Computed values

When conduction-band electrons in CsTeF5 (cesium pentafluorotellurate(IV)) (space group Pnma) is calculated with r2SCAN + SOC, the highest power factor over relaxation time (300 K) is 4.2 ×10¹⁰ W/(m K² s), the highest power factor over relaxation time (600 K) is 11 ×10¹⁰ W/(m K² s) and the highest power factor over relaxation time (900 K) is 16 ×10¹⁰ W/(m K² s).
When conduction-band electrons in double perovskite NaBa2ReO6 is calculated with HSE06 + SOC, the highest power factor over relaxation time (300 K) is 13 ×10¹⁰ W/(m K² s), the highest power factor over relaxation time (600 K) is 30 ×10¹⁰ W/(m K² s) and the highest power factor over relaxation time (900 K) is 38 ×10¹⁰ W/(m K² s).
We ran r2SCAN + SOC on holes in TlInS2 (thallium indium disulfide) (space group R-3m) (remark: The undoped crystal's own electrons and holes change the coefficient by 10 μV/K or more up to 10¹⁸ per cm³ at 900 K, and the second set's often at heavier doping and lower temperature too. Those values hang on the gap, and on giving electrons and holes the same relaxation time. r2SCAN usually makes a gap too narrow. HSE06 gives these bands a gap of 1.21 eV) and found that its highest power factor over relaxation time (300 K) is 7.0 ×10¹⁰ W/(m K² s), its highest power factor over relaxation time (600 K) is 16 ×10¹⁰ W/(m K² s) and its highest power factor over relaxation time (900 K) is 36 ×10¹⁰ W/(m K² s).
When electrons in Ag2Bi2O2SeS (space group P4mm) is calculated with r2SCAN + SOC (remark: The undoped crystal's own electrons and holes change the coefficient by 10 μV/K or more up to 10¹⁸ per cm³ at 600 K and up to 10¹⁹ at 900 K, and the second set's often at heavier doping and lower temperature too. Those values hang on the gap, and on giving electrons and holes the same relaxation time. r2SCAN usually makes a gap too narrow. HSE06 gives these bands a gap of 0.92 eV), the highest power factor over relaxation time (with a coefficient of at least 100 microvolt per K, 300 K) is 2.0 ×10¹⁰ W/(m K² s), the highest power factor over relaxation time (with a coefficient of at least 100 microvolt per K, 600 K) is 7.5 ×10¹⁰ W/(m K² s) and the highest power factor over relaxation time (with a coefficient of at least 100 microvolt per K, 900 K) is 14 ×10¹⁰ W/(m K² s).